DFT results

amorphous S58As37Ag5
functional: r2SCAN+rVV10
remark: a learned potential made the glass
harmonic cV at 100 K: 0.277 kJ/(kg K)
harmonic cV at 150 K: 0.353 kJ/(kg K)
harmonic cV at 200 K: 0.397 kJ/(kg K)
harmonic cV at 250 K: 0.423 kJ/(kg K)
harmonic cV at 300 K: 0.439 kJ/(kg K)
harmonic cV at 400 K: 0.457 kJ/(kg K)

amorphous ZnO-SiO2-Ga2O3 (molar ratio 59.5:32.4:8.1)
functional: r2SCAN+rVV10
remark: a learned potential made the glass
harmonic cV at 100 K: 0.245 kJ/(kg K)
harmonic cV at 150 K: 0.351 kJ/(kg K)
harmonic cV at 200 K: 0.435 kJ/(kg K)
harmonic cV at 250 K: 0.499 kJ/(kg K)
harmonic cV at 300 K: 0.550 kJ/(kg K)
harmonic cV at 400 K: 0.620 kJ/(kg K)

Fe75B20Ni5 glass
functional: r2SCAN meta-GGA
remark: a learned potential made the glass
harmonic cV at 100 K: 0.231 kJ/(kg K)
harmonic cV at 150 K: 0.333 kJ/(kg K)
harmonic cV at 200 K: 0.394 kJ/(kg K)
harmonic cV at 250 K: 0.432 kJ/(kg K)
harmonic cV at 300 K: 0.457 kJ/(kg K)
harmonic cV at 400 K: 0.486 kJ/(kg K)

amorphous ZnO-SnO2-Ga2O3-Al2O3 (molar ratio 62.5:23.9:7.4:6.2)
functional: r2SCAN+rVV10
remark: a learned potential made the glass
harmonic cV at 500 K: 0.551 kJ/(kg K)
harmonic cV at 600 K: 0.569 kJ/(kg K)

amorphous Se38Te36Ge26
functional: r2SCAN+rVV10
remark: a learned potential made the glass
harmonic cV at 100 K: 0.192 kJ/(kg K)
harmonic cV at 150 K: 0.224 kJ/(kg K)
harmonic cV at 200 K: 0.239 kJ/(kg K)
harmonic cV at 250 K: 0.247 kJ/(kg K)
harmonic cV at 300 K: 0.251 kJ/(kg K)
harmonic cV at 400 K: 0.256 kJ/(kg K)

amorphous HfO2-SrO (molar ratio 75:25)
functional: r2SCAN+rVV10
remark: a learned potential made the glass
harmonic cV at 100 K: 0.133 kJ/(kg K)
harmonic cV at 150 K: 0.191 kJ/(kg K)
harmonic cV at 200 K: 0.235 kJ/(kg K)
harmonic cV at 250 K: 0.267 kJ/(kg K)
harmonic cV at 300 K: 0.291 kJ/(kg K)
harmonic cV at 400 K: 0.321 kJ/(kg K)

amorphous Si0.4286N0.5714
functional: r2SCAN+rVV10
remark: a learned potential made the glass
harmonic cV at 100 K: 0.148 kJ/(kg K)
harmonic cV at 150 K: 0.297 kJ/(kg K)
harmonic cV at 200 K: 0.440 kJ/(kg K)
harmonic cV at 250 K: 0.567 kJ/(kg K)
harmonic cV at 300 K: 0.677 kJ/(kg K)
harmonic cV at 400 K: 0.842 kJ/(kg K)

amorphous ZrO2-HfO2 (39 mol% HfO2, balance ZrO2)
functional: r2SCAN+rVV10
remark: a learned potential made the glass
harmonic cV at 500 K: 0.425 kJ/(kg K)
harmonic cV at 600 K: 0.439 kJ/(kg K)